First-principles data

Within r2SCAN meta-GGA, Y2MnRu3 in P63/mmc is found to have an electrons per atom (filled shells, Y 4d) of 2.1, a band centre from the Fermi level (filled shells, Y 4d) of -2.13 eV, an electrons per atom (filled shells, Mn 3d) of 5.5, a band centre from the Fermi level (filled shells, Mn 3d) of -2.90 eV, an electrons per atom (filled shells, Ru 4d) of 7.4 and a band centre from the Fermi level (filled shells, Ru 4d) of -2.30 eV.